Computed values

Crystal, Space group, Method, Permittivity at 633 nm (ε1), Permittivity at 633 nm (ε2)
ScHfFe2, Fm-3m, r2SCAN, -1.9, 25
Cu2NbGe, P4/mmm, r2SCAN, 9.0, 17
Ba2Ga3Sn, Fmmm, r2SCAN, 0.20, 17
YbPtSn, P-62m, r2SCAN, -0.84, 18
TbGa3, P6_3/mmc, r2SCAN, -2.4, 40
Mg2Ni2In, Immm, r2SCAN, -2.8, 15
Ba2Pd5Pt5, Pmmm, r2SCAN, -5.3, 22
ScCuZn, P-62m, r2SCAN, 1.4, 18
ThRuSi3, I4mm, r2SCAN, 5.4, 25
HfNi5P, P4/mmm, r2SCAN, 5.5, 26
Sr2Pd3In6, P-62m, r2SCAN, -14, 15
Ta2Ir2Au, P4/mbm, r2SCAN, 7.1, 21
Zr8C3As2N3, P-3m1, r2SCAN, -6.6, 16
SrSn4, Cmcm, r2SCAN, -22, 20
SrAu4Al4, I4/m, r2SCAN, 2.6, 31
RhPdSn6, C2/m, r2SCAN, -12, 26
NiAsS, P213, r2SCAN, 5.9, 15
GdCd3, P6_3/mmc, r2SCAN, -5.3, 15
SrCu4P3, P4/mmm, r2SCAN, 8.1, 6.7
La3InSe2, Immm, r²SCAN+rVV10, -0.94, 9.4
PtIn3, Cmcm, r2SCAN, -18, 30
Ca2Ga5Sn, Cmcm, r2SCAN, 0.13, 29
Y2PtN2, I4/mmm, r2SCAN, -2.5, 8.6
Ca4Pd3Bi8, P-4m2, r²SCAN+rVV10, -12, 8.1
La3Pt2AgIn3, P-62m, r2SCAN, -5.3, 15
CaPd2Al2, I4/mmm, r2SCAN, -14, 8.4
LaPd4Ga8, I4/mmm, r2SCAN, -4.7, 27
Ca3Ag2AuIn3, P-62m, r2SCAN, -9.6, 18
Y8Ge3PSe3, R-3m, r²SCAN+rVV10, 5.6, 11
LiAcPt2Ge2, P-3m1, r2SCAN, -3.0, 14
Mg4In2Ga, Immm, r2SCAN, -29, 35
Pd4Zn2InSn, P4/mmm, r2SCAN, -6.6, 3.1